DFT results

formula & space group & functional & volume of the conventional unit cell [Å³] & number of formula units Z \\
\hline
SnGeO$_{4}$ & Cmmm, #65 & rigid-ion Morse (force field) & 127.6 & 2 \\